First-principles data

r2SCAN+rVV10 predicts that Cu2BrCl3 (C2/m, #12) has an energy offset ΔE to the next same-spin valence band of 0.50 eV.